Simulation summary

According to DFT-r2SCAN, Cu2LuGdO2Te2 in P4mm has a convex hull distance ΔE_hull of 52 meV atom⁻¹, a crystal binding energy relative to isolated atoms of 5.26 eV per atom, a volumetric mass density of 8.39 g/cm3 and a formation energy per atom including spin-orbit coupling of -1.954 eV per atom.
At the r²SCAN+rVV10 level, AgGaI4O12 in P-1 shows a number of 4d electrons per silver atom in filled states of 9.9, a silver 4d band centre (filled states only, valence band top at zero) of -0.96 eV, a number of 4s electrons per gallium atom in filled states of 0.5, a gallium 4s band centre (filled states only, valence band top at zero) of -7.34 eV, a number of 4p electrons per gallium atom in filled states of 0.8 and a gallium 4p band centre (filled states only, valence band top at zero) of -5.31 eV.
According to DFT-r2SCAN, Pt3Sr3Si in C2/m has a Vzz at the Si nucleus of 2.51 ×10²¹ V/m² and an EFG asymmetry parameter η at the Si site of 0.63.
At the DFT-r2SCAN level, Ga3Ir2La2 in C2/m shows a resistivity × MFP, worst axis of 24.2 ×10⁻¹⁶ Ω m².
According to DFT-r2SCAN, Al3Mg6Ba in P2_1/c has a first-neighbor distance r(Al–Al) of 2.65 Å, a distance between the nearest magnesium and aluminum atoms of 2.86 Å and a distance between the nearest barium and aluminum atoms of 3.43 Å.
At the r²SCAN+rVV10 level, Bi2Ag in C2/m shows a free-carrier plasma frequency of 7.94 eV, an rms Fermi velocity ⟨v_F²⟩^(1/2) of 12.8 ×10⁵ m/s, a ρ·λ of 10.4 ×10⁻¹⁶ Ω m², a minimum unscreened plasma frequency of 7.20 eV, a largest intraband plasma frequency of 8.69 eV and a resistivity scaling figure of merit ρλ for the best axis of 8.99 ×10⁻¹⁶ Ω m².
At the DFT-r2SCAN level, AuCoS2 in R-3m shows a me* of 0.54 m_0.
According to r²SCAN+U, potassium manganese phosphate in P-1 has an elastic stiffness constant C24 of 6.5 GPa, an elastic stiffness constant C25 of -0.6 GPa, an elastic stiffness constant C26 of -1.8 GPa, an elastic stiffness constant C34 of 3.7 GPa, an elastic stiffness constant C35 of -1.7 GPa and an elastic stiffness constant C36 of 0.1 GPa.
According to r²SCAN+D3(BJ), a Sn atom occupying a Se lattice site (Sn_{Se}) in chalcopyrite silver gallium selenide (1 in 16) has a computed widest DOS gap near the Fermi level EF of 0.311 eV and a computed E_LUMO − E_HOMO of 0.311 eV. Experiment gives undoped AgGaSe2 (chalcopyrite, I-42d) a band gap of 1.8 eV (298 K, direct).
According to r²SCAN with HSE06 band edges, interstitial Cu (Cu_{i}) in alpha-quartz silica has a ZPL (h⁺ capture at q = -1) of 5.81 eV, a dFC (hole capture, initial charge state -1) of 1.32 eV, an average phonon energy for hole capture in charge state -1 of 71 meV, a S (Huang–Rhys, lower bound) for h⁺ capture at q = -1 of 18.6, a classical NMP hole-capture barrier (initial charge state -1) of 3.80 eV and a luminescence peak if a centre of charge -1 captures a hole radiatively of 4.48 eV.
At the r²SCAN+rVV10 level, C6H12N6O10Zn in P-1 shows a Pugh's ductility index (B/G) of 1.90, a longitudinal sound velocity of 4.56 km/s, a transverse sound velocity of 2.53 km/s, a vm of 2.82 km/s, a Debye temp. of 403 K and a minimum phonon thermal conductivity of 1.2 W/m-K.
According to r²SCAN+rVV10, CeTl3Sb3Se8 in R-3m has a mean Bader effective charge QB of Tl of 0.55 e, a mean Bader effective charge QB of Ce of 1.82 e, a mean Bader effective charge QB of Sb of 1.04 e and a mean Bader effective charge QB of Se of -0.83 e.
At the DFT-r2SCAN level, AgPdHf4 in P4/mmm shows a reflection dip wavelength λ_dip of 610 nm and a dip reflectivity R_dip of 51 %.
According to r²SCAN+rVV10 shifted to the HSE06 gap, C12H11CdN5O6 in P-1 has a n(589 nm) for E ⊥ bc of 1.60, a refractive index n for 589 nm light polarised at 35° to the c axis of 1.78 and a refractive index at 589 nm for light polarized at 46° to b of 1.88.
According to r²SCAN with HSE06 band edges, interstitial H (H_{i}) in Zn3CaO4 in Cm (in the growth that favours it most) has a defect formation energy ΔHD,q (q = +1, EF = EV) of -1.61 eV, a defect formation energy ΔHD,q (q = 0, EF = EV) of 1.37 eV and a defect formation energy ΔHD,q (q = -1, EF = EV) of 4.86 eV.
At the r²SCAN+U level, Co7H4P6O24 in P-1 shows a number of 3d electrons per cobalt atom in filled states of 7.2, a cobalt 3d band centre (filled states only, valence band top at zero) of -2.56 eV, a number of 1s electrons per hydrogen atom in filled states of 0.4, a hydrogen 1s band centre (filled states only, valence band top at zero) of -8.64 eV, a number of 3p electrons per phosphorus atom in filled states of 1.1 and a phosphorus 3p band centre (filled states only, valence band top at zero) of -6.16 eV.
At the DFT-r2SCAN level, Ag5F4I in I4/m (on the lattice of Ag5F4Br) shows a computed lowest direct bandgap of 1.033 eV.
According to r²SCAN+rVV10, NbBaKS4 in Pnma has a distance between the nearest niobium and sulfur atoms of 2.25 Å, a distance between the nearest barium and sulfur atoms of 3.18 Å and a distance between the nearest potassium and sulfur atoms of 3.20 Å.
At the r²SCAN+rVV10 level, GaSn4Te5 in Immm shows a number of 4s electrons per gallium atom in filled states of 1.7, a Ga 4s-band center vs. EF (occupied states) of -4.69 eV, a number of 4p electrons per gallium atom in filled states of 1.5, a number of 5s electrons per tin atom in filled states of 1.8, a Sn 5s-band center vs. EF (occupied states) of -6.27 eV and a number of 5p electrons per tin atom in filled states of 2.0.
According to Boltzmann equation in r²SCAN, Ca2Ni3O8 in C2/m has a r2SCAN BTE coherent share of κ_lat at 300 K of 1.24 %, a lattice thermal conductivity anisotropy ratio κ_max/κ_min at 300 K (BTE, r2SCAN) of 1.60, a lowest directional κL at 300 K (r2SCAN) of 14.47 W/m-K, a mean relative phonon linewidth at 300 K (BTE, r2SCAN) of 0.66 % and an average lattice thermal conductivity at 300 K from the Boltzmann transport equation with r2SCAN of 19.42 W/m-K.
At the DFT-r2SCAN level, Ir2Zr2SbAs in Pm shows a me* of 0.25 m_0.
According to DFT-r2SCAN, Mn7SiO12 in I4_1/acd has a volumetric mass density of 4.82 g/cm3, an E_compound − E_competing phases of -14 meV atom⁻¹ and a crystal binding energy relative to isolated atoms of 5.30 eV per atom. Experimentally, it has a density of 4.8 g/cm³ (braunite).
According to r²SCAN+rVV10, P3N3Cl3F3 in Cmc2_1 has a vibrational free energy at 50 K of 82 meV atom⁻¹, a vibrational free energy at 100 K of 79 meV atom⁻¹, a vibrational free energy at 200 K of 65 meV atom⁻¹, a vibrational free energy at 298 K of 45 meV atom⁻¹, a vibrational free energy at 600 K of -49 meV atom⁻¹ and a vibrational free energy at 1000 K of -227 meV atom⁻¹.
According to DFT-PBEsol, Sc2MgSeSTe2 in P1 has a min. optical phonon freq. at Γ (imag. as negative) of 43.71 1/cm, an average high-frequency dielectric constant of 6.347 and a mean long-wavelength refractive index of 2.519.
According to DFT-HSE06, lithium orthotantalate (100) in P2/c (terminated by half a layer of Li over 2 O, from the bulk band edges) has a surface ionization potential (IP) of 6.75 eV.
At the r²SCAN+U level, manganese sulfite in R-3 shows an elastic stiffness constant C11 of 103 GPa, an elastic stiffness constant C12 of 50.5 GPa, an elastic stiffness constant C13 of 50.2 GPa, an elastic stiffness constant C33 of 104 GPa, an elastic stiffness constant C44 of 33.5 GPa and an elastic stiffness constant C14 of -12.2 GPa.
At the r²SCAN+U level, CrFeCoO4 in Imma shows an average Bader volume of Co of 8.6 Å3, an average Bader volume of Fe of 9.7 Å3, an average Bader volume of Cr of 7.5 Å3 and an average Bader volume of O of 11.8 Å3.
At the DFT-r2SCAN level, PuYLi2F8 in I-4 shows a convex hull distance ΔE_hull of 26 meV atom⁻¹, a crystal binding energy relative to isolated atoms of 5.39 eV per atom, a volumetric mass density of 5.50 g/cm3 and a formation energy per atom including spin-orbit coupling of -3.904 eV per atom.
At the DFT-HSE06 level, Lu on Hf's site in amorphous HfSiO4 (remark: this method failed its lab check; a learned potential made the glass; the carrier often lies away from the defect) shows a standard deviation over sites of the 0/-1 transition level above the valence band edge of 0.40 eV.
According to r²SCAN+rVV10, Cd5O6H2 in P-3m1 has a Vzz at the H nucleus of 4.45 ×10²¹ V/m², an EFG asymmetry parameter η at the H site of 0.00, an unsigned quadrupole coupling constant (QCC) of H of 0.308 MHz and a highest NQR transition frequency for H of 0.231 MHz.
According to r²SCAN+U, YMnCrO6 in P-31c has a convex hull distance ΔE_hull of 91 meV atom⁻¹ and a volumetric mass density of 4.79 g/cm3.
According to DFT-r2SCAN, La2NiPdSi4 in Amm2 has a computed Eg of 0.00 eV.